First-principles data

crystal & space group & functional & r²SCAN-calculated harmonic lattice heat capacity C$_v$ at 298 K [J/(mol K)] \\
\hline
SrSb & P-6m2 & r²SCAN, harmonic, at constant volume & 48.8 \\